Computed values

r2SCAN run on LiZn2F5 in Cmcm finished: total magnetic moment = 0.00 μB/formula unit